Simulation summary

DFT-r2SCAN predicts that La₂MgSr [Immm, orthorhombic] has an ε_2 at 0.5 eV excluding the intraband (Drude) term of 73, an ε_2 at 0.75 eV excluding the intraband (Drude) term of 45, an ε_2 at 1 eV excluding the intraband (Drude) term of 35, an ε_2 at 1.25 eV excluding the intraband (Drude) term of 28, an ε_2 at 1.5 eV excluding the intraband (Drude) term of 26 and an ε_2 at 2 eV excluding the intraband (Drude) term of 16.
DFT-r2SCAN gives Ga₁₂Mg₆Rh [R3̄, rhombohedral] an ε_2 at 3 eV excluding the intraband (Drude) term of 14 and an ε_2 at 5 eV excluding the intraband (Drude) term of 3.6.
DFT-r2SCAN predicts that Cu₅Sc₆ [Immm, orthorhombic] has an ε_2 at 0.5 eV excluding the intraband (Drude) term of 125, an ε_2 at 0.75 eV excluding the intraband (Drude) term of 58, an ε_2 at 1 eV excluding the intraband (Drude) term of 27, an ε_2 at 1.25 eV excluding the intraband (Drude) term of 16, an ε_2 at 1.5 eV excluding the intraband (Drude) term of 10 and an ε_2 at 2 eV excluding the intraband (Drude) term of 8.3.
DFT-r2SCAN predicts that K2Hg7 [P-3m1] has an ε_2 at 3 eV excluding the intraband (Drude) term of 15 and an ε_2 at 5 eV excluding the intraband (Drude) term of 2.2.
DFT-r2SCAN gives Ca2LaGa3 [Cmmm] an ε_2 at 3 eV excluding the intraband (Drude) term of 10 and an ε_2 at 5 eV excluding the intraband (Drude) term of 3.7.
DFT-r2SCAN gives Ba2BiTeO6 [Fm-3m] an ε_2 at 3 eV excluding the intraband (Drude) term of 3.7 and an ε_2 at 5 eV excluding the intraband (Drude) term of 3.5.
DFT-r2SCAN predicts that Cu₅In [Cmmm, orthorhombic] has an ε_2 at 0.5 eV excluding the intraband (Drude) term of 40, an ε_2 at 0.75 eV excluding the intraband (Drude) term of 12, an ε_2 at 1 eV excluding the intraband (Drude) term of 4.9, an ε_2 at 1.25 eV excluding the intraband (Drude) term of 2.6, an ε_2 at 1.5 eV excluding the intraband (Drude) term of 1.6 and an ε_2 at 2 eV excluding the intraband (Drude) term of 2.3.
DFT-r2SCAN predicts that CaCu₂In₂ [C2/m, monoclinic] has an ε_2 at 0.5 eV excluding the intraband (Drude) term of 48, an ε_2 at 0.75 eV excluding the intraband (Drude) term of 48, an ε_2 at 1 eV excluding the intraband (Drude) term of 28, an ε_2 at 1.25 eV excluding the intraband (Drude) term of 23, an ε_2 at 1.5 eV excluding the intraband (Drude) term of 19 and an ε_2 at 2 eV excluding the intraband (Drude) term of 9.9.
DFT-r2SCAN predicts that Pd₃Pt₃Ti₂ [P6₃/mmc, hexagonal] has an ε_2 at 3 eV excluding the intraband (Drude) term of 30 and an ε_2 at 5 eV excluding the intraband (Drude) term of 7.2.
DFT-r2SCAN predicts that HV₂ [I4₁/amd, tetragonal] has an ε_2 at 3 eV excluding the intraband (Drude) term of 21 and an ε_2 at 5 eV excluding the intraband (Drude) term of 7.8.
DFT-r2SCAN predicts that Sc2Ni2Sn [Cmmm] has an ε_2 at 3 eV excluding the intraband (Drude) term of 15 and an ε_2 at 5 eV excluding the intraband (Drude) term of 8.3.
DFT-r2SCAN predicts that Al₂Mg₅Zn [Cmcm, orthorhombic] has an ε_2 at 0.5 eV excluding the intraband (Drude) term of 236, an ε_2 at 0.75 eV excluding the intraband (Drude) term of 114, an ε_2 at 1 eV excluding the intraband (Drude) term of 71, an ε_2 at 1.25 eV excluding the intraband (Drude) term of 49, an ε_2 at 1.5 eV excluding the intraband (Drude) term of 29 and an ε_2 at 2 eV excluding the intraband (Drude) term of 13.
DFT-r2SCAN gives SrLaAuSi3 [Fmmm] an ε_2 at 0.5 eV excluding the intraband (Drude) term of 17, an ε_2 at 0.75 eV excluding the intraband (Drude) term of 16, an ε_2 at 1 eV excluding the intraband (Drude) term of 10, an ε_2 at 1.25 eV excluding the intraband (Drude) term of 13, an ε_2 at 1.5 eV excluding the intraband (Drude) term of 14 and an ε_2 at 2 eV excluding the intraband (Drude) term of 17.
DFT-r2SCAN gives Nb₃Ru₄Ta [P4/mmm, tetragonal] an ε_2 at 3 eV excluding the intraband (Drude) term of 30 and an ε_2 at 5 eV excluding the intraband (Drude) term of 16.
DFT-r2SCAN predicts that Au2InSb [Pm] has an ε_2 at 3 eV excluding the intraband (Drude) term of 8.7 and an ε_2 at 5 eV excluding the intraband (Drude) term of 3.9.
DFT-r2SCAN gives Hf₂SbSc [Cmcm, orthorhombic] an ε_2 at 3 eV excluding the intraband (Drude) term of 14 and an ε_2 at 5 eV excluding the intraband (Drude) term of 11.
r2SCAN+rVV10 predicts that InSnTe₃ [C2/m, monoclinic] has an ε_2 at 0.5 eV excluding the intraband (Drude) term of 10, an ε_2 at 0.75 eV excluding the intraband (Drude) term of 16, an ε_2 at 1 eV excluding the intraband (Drude) term of 12, an ε_2 at 1.25 eV excluding the intraband (Drude) term of 9.3, an ε_2 at 1.5 eV excluding the intraband (Drude) term of 12 and an ε_2 at 2 eV excluding the intraband (Drude) term of 15.
DFT-r2SCAN gives IrTc [P6̄m2, hexagonal] an ε_2 at 0.5 eV excluding the intraband (Drude) term of 22, an ε_2 at 0.75 eV excluding the intraband (Drude) term of 33, an ε_2 at 1 eV excluding the intraband (Drude) term of 34, an ε_2 at 1.25 eV excluding the intraband (Drude) term of 20, an ε_2 at 1.5 eV excluding the intraband (Drude) term of 32 and an ε_2 at 2 eV excluding the intraband (Drude) term of 58.
DFT-r2SCAN gives Tc₂TiV [Fm3̄m, cubic] an ε_2 at 3 eV excluding the intraband (Drude) term of 31 and an ε_2 at 5 eV excluding the intraband (Drude) term of 17.
DFT-r2SCAN gives Pt₅Sc₄ [P6₃/mcm, hexagonal] an ε_2 at 0.5 eV excluding the intraband (Drude) term of 64, an ε_2 at 0.75 eV excluding the intraband (Drude) term of 52, an ε_2 at 1 eV excluding the intraband (Drude) term of 40, an ε_2 at 1.25 eV excluding the intraband (Drude) term of 37, an ε_2 at 1.5 eV excluding the intraband (Drude) term of 31 and an ε_2 at 2 eV excluding the intraband (Drude) term of 20.
DFT-r2SCAN predicts that BiLa₂Pd₄Sn₃ [P4̄m2, tetragonal] has an ε_2 at 3 eV excluding the intraband (Drude) term of 9.8 and an ε_2 at 5 eV excluding the intraband (Drude) term of 8.4.
DFT-r2SCAN gives IrLa₃Rh [C2/m, monoclinic] an ε_2 at 0.5 eV excluding the intraband (Drude) term of 42, an ε_2 at 0.75 eV excluding the intraband (Drude) term of 36, an ε_2 at 1 eV excluding the intraband (Drude) term of 29, an ε_2 at 1.25 eV excluding the intraband (Drude) term of 22, an ε_2 at 1.5 eV excluding the intraband (Drude) term of 20 and an ε_2 at 2 eV excluding the intraband (Drude) term of 15.
DFT-r2SCAN gives AlCrIrV [F4̄3m, cubic] an ε_2 at 0.5 eV excluding the intraband (Drude) term of 27, an ε_2 at 0.75 eV excluding the intraband (Drude) term of 26, an ε_2 at 1 eV excluding the intraband (Drude) term of 20, an ε_2 at 1.25 eV excluding the intraband (Drude) term of 14, an ε_2 at 1.5 eV excluding the intraband (Drude) term of 11 and an ε_2 at 2 eV excluding the intraband (Drude) term of 21.
r2SCAN+rVV10 gives Sr2La4Bi3N2 [I4/mmm] an ε_2 at 3 eV excluding the intraband (Drude) term of 13 and an ε_2 at 5 eV excluding the intraband (Drude) term of 9.0.